At the r²SCAN+rVV10 level, monoclinic lanthanum sesquisulfide [P2₁/m, No. 11] shows a lanthanum 5d occupation number per atom of 1.7, a lanthanum 4f occupation number per atom of 0.2, a centre of gravity of the occupied La 4f states with respect to the top of the valence band of -1.30 eV, a sulfur 3p occupation number per atom of 4.7 and a centre of gravity of the occupied S 3p states with respect to the top of the valence band of -1.75 eV. At the r2SCAN meta-GGA level, orthorhombic BLa₆N₃O₆ [Cmcm, No. 63] shows a lanthanum 5d occupation number per atom of 1.2, a centre of gravity of the occupied La 5d states with respect to the top of the valence band of -2.74 eV, a lanthanum 4f occupation number per atom of 0.2, a centre of gravity of the occupied La 4f states with respect to the top of the valence band of -1.95 eV, a boron 2p occupation number per atom of 1.2 and a centre of gravity of the occupied B 2p states with respect to the top of the valence band of -3.49 eV. At the r2SCAN meta-GGA level, rhombohedral MgPt₄Ti₂Zn [R3̄m, No. 166] shows a titanium 3d occupation number per atom of 2.8, a centroid of the occupied Ti 3d PDOS (E_F = 0) of -2.92 eV, a platinum 5d occupation number per atom of 9.1, a centroid of the occupied Pt 5d PDOS (E_F = 0) of -3.92 eV, a zinc 3d occupation number per atom of 10 and a centroid of the occupied Zn 3d PDOS (E_F = 0) of -7.62 eV. At the r²SCAN+rVV10 level, monoclinic AgCl₃NaTl [P2₁/m, No. 11] shows a thallium 6s occupation number per atom of 1.9, a centre of gravity of the occupied Tl 6s states with respect to the top of the valence band of -3.07 eV, a thallium 6p occupation number per atom of 0.8, a silver 4d occupation number per atom of 9.9, a centre of gravity of the occupied Ag 4d states with respect to the top of the valence band of -2.19 eV and a chlorine 3p occupation number per atom of 5.6. At the r2SCAN meta-GGA level, orthorhombic CuRu₅Zr₆ [Immm, No. 71] shows a zirconium 4d occupation number per atom of 2.9, a centroid of the occupied Zr 4d PDOS (E_F = 0) of -2.73 eV, a ruthenium 4d occupation number per atom of 7.4, a centroid of the occupied Ru 4d PDOS (E_F = 0) of -2.70 eV, a copper 3d occupation number per atom of 9.7 and a centroid of the occupied Cu 3d PDOS (E_F = 0) of -3.38 eV. According to r²SCAN+U, cordylite (BaC₄Ce₂FNaO₁₂) has a carbon 2p occupation number per atom of 1.4, a centre of gravity of the occupied C 2p states with respect to the top of the valence band of -7.94 eV, an oxygen 2p occupation number per atom of 4.7, a centre of gravity of the occupied O 2p states with respect to the top of the valence band of -5.09 eV, a fluorine 2p occupation number per atom of 5.5 and a centre of gravity of the occupied F 2p states with respect to the top of the valence band of -5.20 eV. At the r2SCAN meta-GGA level, tetragonal GaIr₂Mg [P4/mmm, No. 123] shows an iridium 5d occupation number per atom of 8.3, a centroid of the occupied Ir 5d PDOS (E_F = 0) of -2.50 eV, a gallium 4s occupation number per atom of 1.1, a centroid of the occupied Ga 4s PDOS (E_F = 0) of -7.72 eV, a gallium 4p occupation number per atom of 2.3 and a centroid of the occupied Ga 4p PDOS (E_F = 0) of -4.45 eV. According to r²SCAN+rVV10, monoclinic AsKSe₃Zn [P2₁/m, No. 11] has an arsenic 4p occupation number per atom of 2.7, a selenium 4p occupation number per atom of 4.8 and a centre of gravity of the occupied Se 4p states with respect to the top of the valence band of -2.12 eV. According to r²SCAN+rVV10, orthorhombic AgBaCeSe₃ [Cmcm, No. 63] has a silver 4d occupation number per atom of 9.8, a centre of gravity of the occupied Ag 4d states with respect to the top of the valence band of -4.80 eV, a barium 5p occupation number per atom of 6.0, a centre of gravity of the occupied Ba 5p states with respect to the top of the valence band of -13.76 eV, a cerium 5d occupation number per atom of 1.8 and a cerium 4f occupation number per atom of 1.3. At the r²SCAN+U+rVV10 level, TlWBr6 [C2/c] shows a thallium 6s occupation number per atom of 2.0, a centre of gravity of the occupied Tl 6s states with respect to the top of the valence band of -3.31 eV, a thallium 6p occupation number per atom of 0.9, a tungsten 5d occupation number per atom of 4.3, a bromine 4p occupation number per atom of 5.2 and a centre of gravity of the occupied Br 4p states with respect to the top of the valence band of -2.08 eV. At the r²SCAN+U level, monoclinic Ac₂MnO₆Zn [C2/m, No. 12] shows a zinc 3d occupation number per atom of 9.9, a centre of gravity of the occupied Zn 3d states with respect to the top of the valence band of -4.62 eV, a manganese 3d occupation number per atom of 4.8, a centre of gravity of the occupied Mn 3d states with respect to the top of the valence band of -3.61 eV, an actinium 6d occupation number per atom of 1.1 and a centre of gravity of the occupied Ac 6d states with respect to the top of the valence band of -2.65 eV. According to r2SCAN meta-GGA, monoclinic CuLaMgSe₃ [P2₁/m, No. 11] has a lanthanum 5d occupation number per atom of 1.8, a lanthanum 4f occupation number per atom of 0.2, a centre of gravity of the occupied La 4f states with respect to the top of the valence band of -1.86 eV, a copper 3d occupation number per atom of 9.7, a centre of gravity of the occupied Cu 3d states with respect to the top of the valence band of -2.15 eV and a selenium 4p occupation number per atom of 4.9. According to r2SCAN meta-GGA, monoclinic CoMoSi [P2₁/m, No. 11] has a molybdenum 4d occupation number per atom of 5.4, a centroid of the occupied Mo 4d PDOS (E_F = 0) of -3.04 eV, a cobalt 3d occupation number per atom of 7.9, a centroid of the occupied Co 3d PDOS (E_F = 0) of -2.28 eV, a silicon 3p occupation number per atom of 2.9 and a centroid of the occupied Si 3p PDOS (E_F = 0) of -4.45 eV. At the r2SCAN meta-GGA level, monoclinic Au₆GaSn₂ [C2/m, No. 12] shows a gold 5d occupation number per atom of 9.7, a centroid of the occupied Au 5d PDOS (E_F = 0) of -4.68 eV, a gallium 4s occupation number per atom of 1.4, a centroid of the occupied Ga 4s PDOS (E_F = 0) of -6.97 eV, a gallium 4p occupation number per atom of 2.4 and a centroid of the occupied Ga 4p PDOS (E_F = 0) of -4.22 eV. At the r2SCAN meta-GGA level, tetragonal Au₄MnSn [P4/mmm, No. 123] shows a tin 5p occupation number per atom of 2.7 and a centroid of the occupied Sn 5p PDOS (E_F = 0) of -4.35 eV. According to r2SCAN meta-GGA, hexagonal B₂La₃Ni₁₃ [P6/mmm, No. 191] has a lanthanum 5d occupation number per atom of 2.5, a centroid of the occupied La 5d PDOS (E_F = 0) of -3.05 eV, a lanthanum 4f occupation number per atom of 0.3, a centroid of the occupied La 4f PDOS (E_F = 0) of -2.02 eV, a nickel 3d occupation number per atom of 8.8 and a centroid of the occupied Ni 3d PDOS (E_F = 0) of -2.02 eV.